According to CHGNet 0.3.0 (machine-learned potential), Nb$_{3}$Ru (Fm-3m) has a lowest q = 0 optical phonon frequency ν$_{opt}$ (minus sign if imaginary) of 64.74 cm⁻¹.
According to HSE06, La4InGaN2 (P-6m2) has a computed E$_{g}$ of 0.00 eV.
At the r2SCAN+U+rVV10 level, NaMnBr3 (Ama2) shows a m*$_{DOS}$,h of 5.6 m0, a N$_{v}$ at 300 K of 3.3e+20 cm^-3 and an energy separation to the next valence band of the same spin of 0.01 eV.
At the r2SCAN with HSE06 band edges level, a zinc-on-strontium antisite in Sr$_{3}$ZnPtO$_{6}$ (R-3c) (at the chemical potential limit most favorable to the defect) (remark: further charges may be stable) shows a formation energy in the +1 charge state with the Fermi level at the valence band maximum of 1.05 eV and a formation energy in the 0 charge state with the Fermi level at the valence band maximum of 1.64 eV.
At the r2SCAN level, SrPdCuSb2 (I-4m2) shows an average volume per atom of 23.3 Å^3/atom.
At the r2SCAN level, TiGe$_{2}$ (Cmcm) shows an electrical resistivity along the a axis at 300 K of 21 uOhm cm, a ρ$_{b}$(300 K) of 65 uOhm cm and an electrical resistivity along the c axis at 300 K of 20 uOhm cm. In experiments on TiGe2 (Fddd), the resistivity is 20 μΩ cm.
At the r2SCAN+rVV10 level, Sr$_{12}$P$_{5}$N$_{2}$ (C2/m) shows an elastic stiffness C11 of 66.6 GPa, an elastic stiffness C12 of 22.7 GPa, an elastic stiffness C13 of 27.8 GPa, an elastic stiffness C22 of 72.3 GPa, an elastic stiffness C23 of 20.7 GPa and an elastic stiffness C33 of 71.1 GPa.
According to BLYP, La$_{4}$Cu$_{6}$MnS$_{10}$ (P-1) has a formation energy per atom of -1.23 eV atom⁻¹.